DFT results

With r2SCAN with spin–orbit coupling, we obtain for Ag3Ga3SiSe8 (space group P-4) an undoped electrical conductivity over relaxation time along the a axis at 900 K of 0.0010 ×10¹⁸ per Ω m s and an intrinsic c-axis conductivity normalised by the relaxation time τ at 900 K of 0.00079 ×10¹⁸ per Ω m s. With r2SCAN+rVV10, we obtain for K2GeTe5 (space group I4/mcm) a volumetric mass density of 4.90 g/cc, an energy relative to competing phases of -13 meV atom⁻¹ and a cohesive energy of 2.89 eV atom⁻¹. With r2SCAN+U, we obtain for Ba2Sr2Y2Cu6O13 (space group Fmm2) an energy above the hull (EAH) of 36 meV atom⁻¹ and a volumetric mass density of 5.89 g/cc. With r2SCAN, we obtain for Pb3UO6 (space group Pnma) a hole effective mass along [100] of 1.3 mₑ, a hole effective mass along the b axis of 1.9 mₑ and a hole effective mass along c of 5.2 mₑ.